First-principles data

C15H12BrN3O (space group P21)
functional: r2SCAN+rVV10
bulk over shear modulus: 2.40
longitudinal sound speed: 3.15 km/s
transverse sound speed: 1.63 km/s
mean sound speed: 1.82 km/s
Debye temperature: 251 K
minimum lattice thermal conductivity: 0.76 W/(m K)

CaLa3Ag4 (space group P4/mmm)
functional: r2SCAN
remark: metallic, and in good metals electrons carry most of the heat
bulk over shear modulus: 2.73
longitudinal sound speed: 3.36 km/s
transverse sound speed: 1.66 km/s
mean sound speed: 1.87 km/s
Debye temperature: 185 K
minimum lattice thermal conductivity: 0.41 W/(m K)

AgIn2AsTe2 (space group I-4m2)
functional: r2SCAN+rVV10
bulk over shear modulus: 2.96
longitudinal sound speed: 3.50 km/s
transverse sound speed: 1.69 km/s
mean sound speed: 1.90 km/s
Debye temperature: 179 K
minimum lattice thermal conductivity: 0.38 W/(m K)

BaAl2 (space group P4/nmm)
functional: r2SCAN
remark: metallic, and in good metals electrons carry most of the heat
bulk over shear modulus: 1.35
longitudinal sound speed: 3.79 km/s
transverse sound speed: 2.31 km/s
mean sound speed: 2.55 km/s
Debye temperature: 247 K
minimum lattice thermal conductivity: 0.49 W/(m K)

CaAuIn (space group Pnma)
functional: r2SCAN
remark: metallic, and in good metals electrons carry most of the heat
bulk over shear modulus: 2.71
longitudinal sound speed: 3.44 km/s
transverse sound speed: 1.71 km/s
mean sound speed: 1.92 km/s
Debye temperature: 199 K
minimum lattice thermal conductivity: 0.46 W/(m K)

VNi6Sn (space group P4/mmm)
functional: r2SCAN
remark: metallic, and in good metals electrons carry most of the heat
bulk over shear modulus: 2.23
longitudinal sound speed: 5.99 km/s
transverse sound speed: 3.17 km/s
mean sound speed: 3.54 km/s
Debye temperature: 465 K
minimum lattice thermal conductivity: 1.3 W/(m K)

Ca3AlP3 (space group P21/c)
functional: r2SCAN
bulk over shear modulus: 1.69
longitudinal sound speed: 6.32 km/s
transverse sound speed: 3.63 km/s
mean sound speed: 4.04 km/s
Debye temperature: 420 K
minimum lattice thermal conductivity: 0.93 W/(m K)

CaNiAs (space group P-6m2)
functional: r2SCAN
remark: metallic, and in good metals electrons carry most of the heat
bulk over shear modulus: 1.94
longitudinal sound speed: 5.27 km/s
transverse sound speed: 2.91 km/s
mean sound speed: 3.25 km/s
Debye temperature: 360 K
minimum lattice thermal conductivity: 0.86 W/(m K)

Zr3Ni8Au (space group P3m1)
functional: r2SCAN
remark: metallic, and in good metals electrons carry most of the heat
bulk over shear modulus: 2.42
longitudinal sound speed: 5.48 km/s
transverse sound speed: 2.83 km/s
mean sound speed: 3.17 km/s
Debye temperature: 397 K
minimum lattice thermal conductivity: 1.1 W/(m K)

La2MgRh4Ge3 (space group P-4m2)
functional: r2SCAN
remark: metallic, and in good metals electrons carry most of the heat
bulk over shear modulus: 3.60
longitudinal sound speed: 4.61 km/s
transverse sound speed: 2.08 km/s
mean sound speed: 2.34 km/s
Debye temperature: 262 K
minimum lattice thermal conductivity: 0.69 W/(m K)

usovite-type Ba2CaCuCr2F14
functional: r2SCAN+U
bulk over shear modulus: 2.02
longitudinal sound speed: 4.70 km/s
transverse sound speed: 2.56 km/s
mean sound speed: 2.86 km/s
Debye temperature: 357 K
minimum lattice thermal conductivity: 0.96 W/(m K)

lithium niobite (space group P63/mmc)
functional: r2SCAN
bulk over shear modulus: 1.50
longitudinal sound speed: 7.40 km/s
transverse sound speed: 4.40 km/s
mean sound speed: 4.87 km/s
Debye temperature: 684 K
minimum lattice thermal conductivity: 2.0 W/(m K)

BaCoN3 (space group C2/m)
functional: r2SCAN
bulk over shear modulus: 3.42
longitudinal sound speed: 3.77 km/s
transverse sound speed: 1.73 km/s
mean sound speed: 1.95 km/s
Debye temperature: 218 K
minimum lattice thermal conductivity: 0.57 W/(m K)

RhAsTe (space group P213)
functional: r2SCAN
bulk over shear modulus: 1.53
longitudinal sound speed: 5.33 km/s
transverse sound speed: 3.15 km/s
mean sound speed: 3.49 km/s
Debye temperature: 383 K
minimum lattice thermal conductivity: 0.88 W/(m K)

MgIr6Al5 (space group Immm)
functional: r2SCAN
remark: metallic, and in good metals electrons carry most of the heat
bulk over shear modulus: 1.68
longitudinal sound speed: 5.62 km/s
transverse sound speed: 3.24 km/s
mean sound speed: 3.60 km/s
Debye temperature: 449 K
minimum lattice thermal conductivity: 1.2 W/(m K)

LaY2Pd (space group Pnma)
functional: r2SCAN
remark: metallic, and in good metals electrons carry most of the heat
bulk over shear modulus: 2.36
longitudinal sound speed: 3.56 km/s
transverse sound speed: 1.85 km/s
mean sound speed: 2.08 km/s
Debye temperature: 199 K
minimum lattice thermal conductivity: 0.42 W/(m K)

Ba3Mg2Cu2Sb4 (space group P-3m1)
functional: r2SCAN+rVV10
bulk over shear modulus: 1.48
longitudinal sound speed: 4.04 km/s
transverse sound speed: 2.41 km/s
mean sound speed: 2.66 km/s
Debye temperature: 255 K
minimum lattice thermal conductivity: 0.51 W/(m K)

scheelite calcium tungstate
functional: r2SCAN
bulk over shear modulus: 2.20
longitudinal sound speed: 4.71 km/s
transverse sound speed: 2.50 km/s
mean sound speed: 2.80 km/s
Debye temperature: 354 K
minimum lattice thermal conductivity: 0.98 W/(m K)
experimental value: longitudinal speed of sound = 4.697 km/s (tetragonal, 293 K, Hill average of single-crystal elastic constants), transverse speed of sound = 2.465 km/s (tetragonal, 295 K, Hill average of measured adiabatic single-crystal elastic constants), Debye temperature = 348.1 K (tetragonal, 295 K, from elastic constants, Hill average of single-crystal elastic constants)

K2MgB4N4H20 (space group I41/a)
functional: r2SCAN
bulk over shear modulus: 2.59
longitudinal sound speed: 4.24 km/s
transverse sound speed: 2.14 km/s
mean sound speed: 2.40 km/s
Debye temperature: 333 K
minimum lattice thermal conductivity: 1.0 W/(m K)

BeCN2 (space group I-4m2)
functional: r2SCAN
bulk over shear modulus: 3.20
longitudinal sound speed: 9.10 km/s
transverse sound speed: 4.27 km/s
mean sound speed: 4.81 km/s
Debye temperature: 677 K
minimum lattice thermal conductivity: 2.2 W/(m K)

Pt6InSn (space group P4/mmm)
functional: r2SCAN
remark: metallic, and in good metals electrons carry most of the heat
bulk over shear modulus: 3.02
longitudinal sound speed: 4.22 km/s
transverse sound speed: 2.02 km/s
mean sound speed: 2.27 km/s
Debye temperature: 267 K
minimum lattice thermal conductivity: 0.72 W/(m K)

Mg4Pd2PtAg (space group R-3m)
functional: r2SCAN
remark: metallic, and in good metals electrons carry most of the heat
bulk over shear modulus: 3.28
longitudinal sound speed: 4.23 km/s
transverse sound speed: 1.97 km/s
mean sound speed: 2.22 km/s
Debye temperature: 261 K
minimum lattice thermal conductivity: 0.71 W/(m K)

Cu3POSe3 (space group Cm)
functional: r2SCAN
bulk over shear modulus: 2.31
longitudinal sound speed: 3.96 km/s
transverse sound speed: 2.08 km/s
mean sound speed: 2.32 km/s
Debye temperature: 260 K
minimum lattice thermal conductivity: 0.64 W/(m K)

FeRuSi2 (space group P4/mmm)
functional: r2SCAN
remark: metallic, and in good metals electrons carry most of the heat
bulk over shear modulus: 2.47
longitudinal sound speed: 7.21 km/s
transverse sound speed: 3.70 km/s
mean sound speed: 4.14 km/s
Debye temperature: 548 K
minimum lattice thermal conductivity: 1.6 W/(m K)